{"compound": "orthorhombic BaCaSn", "space_group": "Pnma, No. 62", "method": "PET-MAD-S 1.6 (machine-learned potential)", "cell volume V [Å³]": 455.7, "number of formula units Z": 4}
{"compound": "trigonal ZrAs2O6F2", "space_group": "P-3m1, No. 164", "method": "rVV10", "cell volume V (Z = 1) [Å³]": 165.2, "volume per atom [Å³]": 15.02}